Calculations on In2S2Te in Cc with PET-OMat-S (machine-learned potential) yield a conventional cell volume (20 atoms) of 648.9 Å³ and a volume per atom of 32.44 Å³.
Calculations on Ge1 K2 Mg1 S1 Se3 in Cm with r2SCAN+rVV10 yield a unit cell volume (16 atoms) of 411.3 Å³.